Computed values

Compound	Symmetry	Case	Method	Remark	Result
In5La (011) surface	Immm, #71	-	r²SCAN	-	surface energy 0.65 J/m²
Y12Pd6Al	Im-3	-	r²SCAN	-	elastic constant (C11) 103 GPa; elastic constant (C12) 42.9 GPa; elastic constant (C44) 21.4 GPa
P42/mnm Ti2N(110) on C2/c SrAl4O7(110), fit 2	-	-	r2SCAN+rVV10	-	shortest distance across 1.92 Å
Al4Ga2O9	P-3c1, #165	-	HSE	-	theoretical least direct gap 6.68 eV; theoretical band gap with spin-orbit coupling 6.63 eV
ordered ZnSn0.5Si0.5Sb0.5P1.5	P1, #1	-	GW (G₀W₀@HSE06)	-	theoretical band gap 1.63 eV
SrAu3Ga3	Pmmn	-	r²SCAN	-	states at the Fermi level per eV per atom of its element (Sr 4d) 0.34; states at the Fermi level per eV per atom of its element (Au 5d) 0.089; states at the Fermi level per eV per atom of its element (Ga 4s) 0.10; states at the Fermi level per eV per atom of its element (Ga 4p) 0.37
C22H12S2	P2_1, #4	+4.5% shear strain between [010] and [100]	r2SCAN+D3(BJ)	doubtful: this method may have relaxed the cell to another structure than the given one	hole mass (harmonic mean over directions) 2.268 m_e
Ag2CdGeSe3Te	Cm, #8	-0.8% biaxial strain in the (010) plane	HSE	-	theoretical smallest direct gap 0.743 eV; energy relative to the unstrained cell 0.849 meV/atom; mean in-plane stress, positive in tension -0.608 GPa
CuMo2O8Sb	C2/c, #15	-	r²SCAN	-	bulk modulus 75 GPa
SrCaAu4Sn2	R-3m	-	r²SCAN	-	unscreened plasma energy of free electrons 4.89 eV; least unscreened plasma energy over polarisations 4.19 eV; lowest plasmon 11.77 eV; plasmonic quality −ε1/ε2 at 633 nm 1.3; sunlight absorbed by an opaque piece 27 %; daylight through a 10 nm film 35 %
CuRhSnS4	P4122	-	HSE	-	energy of formation -0.64 eV per atom
AgAu6Cu5	Immm, #71	-	r²SCAN	-	mean Bader basin volume (Cu) 11.2 Å³; mean Bader basin volume (Ag) 15.0 Å³; mean Bader basin volume (Au) 18.2 Å³